SnSbSe3 [R-3, #148] by SevenNet-0+D3(BJ) (machine-learned potential) (remark: doubtful: it relaxed to a cell whose proportions differ from the given one's by over 8%) => lowest q = 0 optical phonon frequency ν_opt (minus sign if imaginary) -39.06 cm⁻¹
Pt2IrV [P4/mmm, #123] by r²SCAN+SOC => MCA constant 1.44 MJ/m³, anisotropy energy E_ani 0.52 meV per magnetic atom, magnetic polarization J (spin only) 0.18 T
C8H10ClNO3 [P-1, #2] by r²SCAN+rVV10 => valence-band hole effective mass at an angle of 16° to a 18 m₀, hole eff. mass (17° from [1−1−1]) 40 m₀
La2YbS4 [I-42d] by DFT (r2SCAN) => conduction-band effective mass 0.77 m₀
ordered SrSe0.25S0.75 [C2/m, #12] by r²SCAN+rVV10 => elastic stiffness constant C46 -10.0 GPa
Ir3TiLa2P4 [P-4m2, #115] by DFT (r2SCAN) => imaginary part of the dielectric constant due to interband transitions at 3 eV 12, imaginary part of the dielectric constant due to interband transitions at 5 eV 11
AgSnO5As [C2/c, #15], at 300 K by DFT (r2SCAN) => force from third-order IFCs as % of that from second-order IFCs at classical thermal displacements 16, percentage contribution of four-phonon processes to the scattering of heat-carrying phonons 19, tunnelling contribution as a percentage of thermal conductivity 19
DySm2Na3Se6 [C2/m, #12] by r²SCAN+rVV10 shifted to the HSE06 gap => refractive index at 589 nm normal to the ab plane 2.43, refractive index nb at 589 nm 2.61, refractive index for 589 nm light polarised parallel to the a-axis 2.61
MnCu3S4 [Pmn21, #31] by DFT (r2SCAN) => average Cu Bader charge 0.62 e, average Mn Bader charge 1.18 e, average S Bader charge -0.76 e
ZnCaSrAs2 [Cmc21, #36], at 300 K by r²SCAN+rVV10 => force from third-order IFCs as % of that from second-order IFCs at classical thermal displacements 18, percentage contribution of four-phonon processes to the scattering of heat-carrying phonons 7, tunnelling contribution as a percentage of thermal conductivity 6
orthorhombic ZnSb [Pbca] by r²SCAN+rVV10 => NN Zn–Zn separation 2.60 Å, closest Zn–Sb contact distance 2.62 Å
C3H5F6FeN4O3P [P-1, #2] by r²SCAN+rVV10 shifted to the HSE06 gap => 589 nm index of refraction with vibration direction nearly normal to (001) 1.73, refractive index at 589 nm nearly normal to the bc plane 2.05, principal refractive index at 589 nm (7° from b) 2.08
SnGa2MgP4 [I-4, #82] by DFT (r2SCAN) => average volume per atom 22.5 Å³/atom
non-crystalline bismuth tantalum hafnium oxide (Bi0.39Ta0.33Hf0.28O1.97) by r²SCAN+rVV10 (remark: a learned potential made the glass; this method failed its lab check; its conductivities tend to be low) => vibrational thermal conductivity at 600 K in the Allen–Feldman model 0.763 W m⁻¹ K⁻¹
TiRhIrZn [F-43m], (110) surface, ending in TiRhIrZn over TiRhIrZn by DFT (r2SCAN) => work function φ 4.66 eV
Sn3CuSr2 [Cm, #8] by DFT (PBEsol) => lowest q = 0 optical phonon frequency ν_opt (minus sign if imaginary) 53.64 cm⁻¹, λe-ph 0.748, electron mean free path at 300 K 2.943 nm
sodium metaphosphate [P-1, #2] by DFT (r2SCAN) => elastic stiffness constant C24 4.0 GPa, elastic stiffness constant C25 -0.5 GPa, elastic stiffness constant C26 0.1 GPa, elastic stiffness constant C34 6.7 GPa, elastic stiffness constant C35 9.0 GPa, elastic stiffness constant C36 2.6 GPa
Cs2PtI4 [I4/mmm] by r²SCAN+rVV10 shifted to the HSE06 gap => static refractive index n(0) 1.90, high-frequency dielectric constant 3.61, refractive index at 589 nm 1.98, long-wavelength birefringence 0.245, double refraction for 589 nm light 0.306, direct-transition absorption onset at α = 1 × 10⁴ cm⁻¹ 3.39 eV
IrAu2Zn5 [I4/mmm], (100) surface, 10.0 Å film by DFT (LDA) (remark: doubtful: the cells may differ in a second way, such as a distortion that only some of them made, so their differences needn't come from the stated change) => work function φ 4.22 eV
diiodine hexaoxide [P-1, #2] by hybrid DFT (HSE06) => high-frequency dielectric constant 4.47, refractive index 2.11, birefringence Δn 0.589, below-gap reflectance 0.128, electronic dipole polarizability 6.86 Å³ per formula unit
FrCl [Pm-3m] by hybrid DFT (HSE06) => calculated bandgap energy 5.94 eV
C2H6N6O2 [Cc] by r²SCAN+rVV10 => G-modulus 9.2 GPa, Young's modulus 24.5 GPa, Poisson's ratio 0.33, ρ 1.75 g/cm³, incompressibility K 19.9 GPa, universal anisotropy index A^U 5.8
InCoSr3O6 [R-3c, #167] by r²SCAN+U => enthalpy of formation -2.48 eV atom⁻¹
GaEr [Cmcm, #63] by DFT (r2SCAN) => enthalpy of formation -0.74 eV atom⁻¹
Ca3GaAs3 [Pnma] by hybrid DFT (HSE06) => calculated minimum direct energy gap 1.03 eV, calculated Eg (with SOC) 0.97 eV
AuYBaTe2Se [Cmcm, #63] by r²SCAN+rVV10 (remark: has imaginary modes) => phonon ω_min (imaginary modes negative) -24 cm⁻¹, largest phonon frequency in the Brillouin zone 190 cm⁻¹, frequency of the uppermost LO branch as q → 0 190 cm⁻¹
TiK2TeO6 [R3, #146] by r²SCAN+SOC => valence-band spin-splitting energy 3 meV, spin splitting of the conduction band 0.00 meV
AgZn2GaS4 [I-42m] by r²SCAN+rVV10 => average volume per atom 20.2 Å³/atom
Ir2V4CN [P-3m1, #164] by DFT (r2SCAN) => bulk modulus B0 299 GPa
Ru2MnTi [Fm-3m, #225] by DFT (r2SCAN) => closest Mn–Ru contact distance 2.63 Å, closest Ti–Ru contact distance 2.63 Å
Y2ZnIn [Amm2] by DFT (r2SCAN) => ρ 5.779 g/cm³, mean nearest-neighbour (NN) spacing 2.982 Å, cell length a 4.517 Å, unit cell dimension b 3.938 Å, unit-cell parameter c 11.57 Å, average nearest-neighbor distance at the 2-coordinate In site 2.851 Å
La4CaN4 [I4/m, #87] by DFT (r2SCAN) => 450 nm reflectance 29 %, 550 nm reflectance 23 %, 633 nm reflectance 18 %, 650 nm reflectance 19 %